{"compound": "Na₂SrV₄O₁₂ (sodium strontium vanadium oxide)", "space_group": "P4/nbm", "method": "DFT-PBE", "unit cell volume (38 atoms) [Å³]": 585.9}
{"compound": "rutile tungsten dioxide", "space_group": "P4₂/mnm", "method": "DFT-PBE", "unit-cell volume (Z = 2) [Å³]": 66.72}
{"compound": "Y₂Te₃ (yttrium(III) telluride)", "space_group": "R3̄m", "method": "r²SCAN+rVV10", "cell volume V (hexagonal axes, Z = 3) [Å³]": 518.4, "volume per atom [Å³]": 34.56}
{"compound": "Hg3Zn2Se2Te3", "space_group": "R3m", "method": "DFT-HSE06", "conventional cell volume (hexagonal axes, 30 atoms) [Å³]": 911.5}
{"compound": "cuprostibite (dicopper antimonide)", "method": "DFT-PBEsol", "cell volume V [Å³]": 94.56, "number of formula units Z": 2, "volume per atom [Å³]": 15.76}
{"compound": "K₃FeO₄ (potassium ferrate(V))", "space_group": "I4̄2m", "method": "r²SCAN+U", "cell volume V [Å³]": 298.6, "number of formula units Z": 2}
{"compound": "MgAg2Zn", "space_group": "P4/mmm", "method": "DFT-r2SCAN", "unit cell volume (4 atoms) [Å³]": 66.60, "volume per atom [Å³]": 16.65}
{"compound": "Rb2InBiCl6", "space_group": "R3", "method": "PET-MAD-S 1.6 (machine-learned potential)", "cell volume V (hexagonal axes, Z = 3) [Å³]": 1051}
{"compound": "Cu₂HfO₄ (copper hafnium oxide)", "space_group": "P1̄", "method": "DFT-r2SCAN", "unit cell volume (Z = 4) [Å³]": 305.2, "volume per atom [Å³]": 10.90}
{"compound": "Mn₂Ti₃O₈ (manganese titanium oxide)", "space_group": "R3̄m", "method": "DFT-HSE06", "unit cell volume (hexagonal axes, 39 atoms) [Å³]": 457.9}
{"compound": "Zr₃V₂C₃N₂", "space_group": "I4/mmm", "method": "DFT-HSE06", "unit cell volume (20 atoms) [Å³]": 220.8, "volume per atom [Å³]": 11.04}
{"compound": "Sr2SnI6", "space_group": "C2/m", "method": "r²SCAN+rVV10", "cell volume V (Z = 2) [Å³]": 791.1, "volume per atom [Å³]": 43.95}
{"compound": "Cs₂TiF₆ (cesium hexafluorotitanate)", "space_group": "Fm3̄m", "method": "r²SCAN+rVV10", "unit cell volume [Å³]": 705.2, "number of atoms in the cell": 36, "volume per atom [Å³]": 19.59}
{"compound": "Ga₄Ge₄Te₃S", "space_group": "Pm", "method": "PET-OMat-S+D3(BJ) (machine-learned potential)", "volume of the conventional unit cell [Å³]": 316.7, "number of formula units Z": 1, "volume per atom [Å³]": 26.39}
{"compound": "Zn₃NiTe₅ (zinc nickel telluride)", "space_group": "P1", "method": "r²SCAN+rVV10", "unit cell volume (72 atoms) [Å³]": 1923}
{"compound": "HfZrI8", "space_group": "P2", "method": "PBE+D3(BJ)", "cell volume [Å³]": 398.1, "number of formula units Z": 1}
{"compound": "Ag4Mn3O8", "space_group": "P4132", "method": "DFT-r2SCAN", "volume of the conventional unit cell (60 atoms) [Å³]": 733.2}
{"compound": "CdBe4S2Se3", "space_group": "R3m", "method": "DFT-PBEsol", "cell volume (hexagonal axes) [Å³]": 531.1, "number of formula units Z": 3, "volume per atom [Å³]": 17.70}
{"compound": "BaIn₂V₄O₁₂ (barium indium vanadium oxide)", "space_group": "I4̄", "method": "PBE+U", "volume of the conventional unit cell (38 atoms) [Å³]": 722.4}
{"compound": "Sr₂VTaO₆ (strontium vanadium tantalum oxide)", "space_group": "I4/m", "method": "PBE+U", "unit cell volume [Å³]": 258.0, "number of formula units Z": 2}
{"compound": "Ni-Pt-Sn compound NiPt₂Sn₄", "space_group": "C2/m", "method": "DFT-r2SCAN", "unit cell volume (14 atoms) [Å³]": 288.1}
{"compound": "In3AlP2Sb2", "space_group": "C2", "method": "PET-MAD-S 1.6+D3(BJ) (machine-learned potential)", "unit-cell volume (32 atoms) [Å³]": 902.3}
{"compound": "KAu", "space_group": "Cmcm", "method": "r²SCAN+rVV10", "volume of the conventional unit cell [Å³]": 249.0, "number of formula units Z": 4}
{"compound": "Cd₅SSe₃Te", "space_group": "R3m", "method": "PBE0+SOC", "unit cell volume (hexagonal axes, 30 atoms) [Å³]": 880.6}
{"compound": "Na₂HCl", "space_group": "P4/mmm", "method": "DFT-PBEsol", "unit-cell volume (4 atoms) [Å³]": 77.24}
{"compound": "Ga₃N₂As", "space_group": "P3m1", "method": "DFT-PBEsol", "volume of the conventional unit cell (Z = 1) [Å³]": 88.07}
{"compound": "Cd₃HgSTe₂Se", "space_group": "Cm", "method": "PET-OMat-S+D3(BJ) (machine-learned potential)", "cell volume V (16 atoms) [Å³]": 491.6}
{"compound": "Ni-Pt-Zn compound NiPtZn", "space_group": "Amm2", "method": "DFT-r2SCAN", "conventional cell volume (Z = 4) [Å³]": 156.4, "volume per atom [Å³]": 13.03}
{"compound": "In₃Ga₂P₂Sb₃", "space_group": "R3m", "method": "MACE-MPA-0+D3(BJ) (machine-learned potential)", "unit cell volume (hexagonal axes) [Å³]": 858.4, "number of formula units Z": 3, "volume per atom [Å³]": 28.61}
{"compound": "IrPtSi (iridium platinum silicide)", "space_group": "Pnma", "method": "DFT-r2SCAN", "cell volume V [Å³]": 169.4, "number of atoms in the cell": 12}
{"compound": "AgGa₂AsSe₂", "space_group": "I4̄m2", "method": "DFT-r2SCAN", "conventional cell volume (12 atoms) [Å³]": 290.6, "volume per atom [Å³]": 24.22}
{"compound": "SrO₄ (strontium superoxide)", "space_group": "P2/m", "method": "BEEF-vdW", "cell volume V (Z = 1) [Å³]": 81.07}